iron antimonide Fe$_{2}$Sb [No. 129] / DFT-PBE (remark: other calculations of this phase find no net moment) / magnetic moment 4.80 μB/formula unit
potassium sodium chloride K$_{7}$Na$_{3}$Cl$_{10}$ [No. 65] / DFT-PBEsol / magnetic moment 0.00 μB/formula unit
Pt-Fe-Pd compound Pt$_{2}$FePd [No. 44] / HSEsol (remark: another spin order may be lower) / magnetic moment 4.47 μB/formula unit
rubidium calcium cobalt phosphide RbCaCo$_{4}$P$_{4}$ [No. 123] / DFT-PBE (remark: another spin order may be lower) / magnetic moment 0.53 μB/formula unit
potassium palladium hydride K$_{2}$PdH$_{3}$ [No. 123] / r2SCAN+rVV10 / magnetic moment 0.00 μB/formula unit
FePt [P4/nmm] / DFT-r2SCAN / magnetic moment 3.5 μB/formula unit
yttrium cobalt bromide Y$_{2}$Co$_{2}$Br [No. 194] / DFT-r2SCAN (remark: the magnetic order is undecided) / magnetic moment 2.81 μB/formula unit
cesium sodium molybdenum chloride CsNaMoCl$_{6}$ [No. 149] / LDA+U (remark: another spin order may be lower) / magnetic moment 2.00 μB/formula unit